Calculations on CrMnRh4Al2 (space group P4/mmm) with r²SCAN yield an electron occupation of the 3d subshell per chromium atom of 4.8, an occupied Cr 3d band center relative to the Fermi level of -2.33 eV, an electron occupation of the 3d subshell per manganese atom of 5.5, an occupied Mn 3d band center relative to the Fermi level of -2.85 eV, an electron occupation of the 4d subshell per rhodium atom of 8.4 and an occupied Rh 4d band center relative to the Fermi level of -3.03 eV.
With r²SCAN, we obtain for Mg₃InGa₂ (space group P4/mmm, no. 123) an electron occupation of the 5s subshell per indium atom of 1.4, an occupied In 5s band center relative to the Fermi level of -5.52 eV, an electron occupation of the 5p subshell per indium atom of 2.7, an occupied In 5p band center relative to the Fermi level of -3.14 eV, an electron occupation of the 4s subshell per gallium atom of 1.5 and an occupied Ga 4s band center relative to the Fermi level of -5.97 eV.
Calculations on C₁₃H₁₂MnN₈ (space group P1̄, no. 2) with r2SCAN+rVV10 yield an electron occupation of the 3d subshell per manganese atom of 5.2, an occupied Mn 3d band centre relative to the VBM of -2.15 eV, an electron occupation of the 2p subshell per carbon atom of 2.7, an occupied C 2p band centre relative to the VBM of -5.98 eV, an electron occupation of the 2p subshell per nitrogen atom of 3.3 and an occupied N 2p band centre relative to the VBM of -5.58 eV.
With r2SCAN+U, we obtain for Rb₂ZnPu₃O₁₂ (space group P1̄, no. 2) an electron occupation of the 5f subshell per plutonium atom of 4.8, an occupied Pu 5f band centre relative to the VBM of -2.17 eV, an electron occupation of the 2p subshell per oxygen atom of 4.5 and an occupied O 2p band centre relative to the VBM of -2.68 eV.
With r²SCAN, we obtain for Y₂CoIn (space group P4/mmm, no. 123) an electron occupation of the 5p subshell per indium atom of 2.3 and an occupied In 5p band center relative to the Fermi level of -2.01 eV.
With r²SCAN, we obtain for ScPd5Zn4 (space group P4/mmm) an electron occupation of the 3d subshell per scandium atom of 1.8, an occupied Sc 3d band center relative to the Fermi level of -2.76 eV, an electron occupation of the 4d subshell per palladium atom of 9.5, an occupied Pd 4d band center relative to the Fermi level of -3.43 eV, an electron occupation of the 3d subshell per zinc atom of 10 and an occupied Zn 3d band center relative to the Fermi level of -7.50 eV.
With r2SCAN+rVV10, we obtain for (NH₄)₃Zr₂(SO₄)F₉·2H₂O (space group C2/m, no. 12) an electron occupation of the 3p subshell per sulfur atom of 1.2, an occupied S 3p band centre relative to the VBM of -5.50 eV, an electron occupation of the 2p subshell per oxygen atom of 4.9, an occupied O 2p band centre relative to the VBM of -2.85 eV, an electron occupation of the 2p subshell per fluorine atom of 5.6 and an occupied F 2p band centre relative to the VBM of -3.43 eV.
Calculations on Ra₄SiI₄ (space group C2/m, no. 12) with r2SCAN+rVV10 yield an electron occupation of the 3p subshell per silicon atom of 4.4, an occupied Si 3p band centre relative to the VBM of -0.42 eV, an electron occupation of the 5p subshell per iodine atom of 5.7 and an occupied I 5p band centre relative to the VBM of -4.22 eV.
With r²SCAN, we obtain for Sc₃Pd₂Zn₇ (space group R3̄m, no. 166) an electron occupation of the 3d subshell per scandium atom of 2.0, an occupied Sc 3d band center relative to the Fermi level of -1.63 eV, an electron occupation of the 4d subshell per palladium atom of 9.5, an occupied Pd 4d band center relative to the Fermi level of -3.18 eV, an electron occupation of the 3d subshell per zinc atom of 10 and an occupied Zn 3d band center relative to the Fermi level of -7.48 eV.
Calculations on Tl₂US₄ (space group Pbam, no. 55) with r2SCAN+rVV10 yield an electron occupation of the 3p subshell per sulfur atom of 4.3 and an occupied S 3p band centre relative to the VBM of -2.01 eV.
Calculations on Rh5Ir3 (space group Pmm2) with r²SCAN yield an electron occupation of the 4d subshell per rhodium atom of 8.1, an occupied Rh 4d band center relative to the Fermi level of -3.17 eV, an electron occupation of the 5d subshell per iridium atom of 7.8 and an occupied Ir 5d band center relative to the Fermi level of -3.89 eV.
With r2SCAN+rVV10, we obtain for C₁₄H₁₂N₆S₂ (space group P1̄, no. 2) an electron occupation of the 2p subshell per carbon atom of 2.7, an occupied C 2p band centre relative to the VBM of -5.49 eV, an electron occupation of the 1s subshell per hydrogen atom of 0.7, an occupied H 1s band centre relative to the VBM of -6.41 eV, an electron occupation of the 2p subshell per nitrogen atom of 3.4 and an occupied N 2p band centre relative to the VBM of -4.54 eV.
With r2SCAN+rVV10, we obtain for CuIn2Se4 (space group C2/m) an electron occupation of the 3d subshell per copper atom of 9.6, an occupied Cu 3d band center relative to the Fermi level of -2.57 eV, an electron occupation of the 5s subshell per indium atom of 1.0, an occupied In 5s band center relative to the Fermi level of -6.17 eV, an electron occupation of the 5p subshell per indium atom of 1.6 and an electron occupation of the 4p subshell per selenium atom of 4.5.
Calculations on Hf₄AuPN₂ (space group P6̄m2, no. 187) with r²SCAN yield an electron occupation of the 5d subshell per hafnium atom of 2.8, an occupied Hf 5d band center relative to the Fermi level of -3.36 eV, an electron occupation of the 5d subshell per gold atom of 9.5, an occupied Au 5d band center relative to the Fermi level of -4.84 eV, an electron occupation of the 3p subshell per phosphorus atom of 3.7 and an occupied P 3p band center relative to the Fermi level of -3.70 eV.
Calculations on C₈H₇KO₂S (space group P2₁/c, no. 14) with r2SCAN+rVV10 yield an electron occupation of the 2p subshell per oxygen atom of 4.4, an occupied O 2p band centre relative to the VBM of -4.40 eV, an electron occupation of the 3p subshell per sulfur atom of 4.5 and an occupied S 3p band centre relative to the VBM of -1.23 eV.
With r²SCAN, we obtain for Mg15Sb (space group P-6m2) an electron occupation of the 5s subshell per antimony atom of 1.9, an occupied Sb 5s band center relative to the Fermi level of -9.75 eV, an electron occupation of the 5p subshell per antimony atom of 4.7 and an occupied Sb 5p band center relative to the Fermi level of -3.42 eV.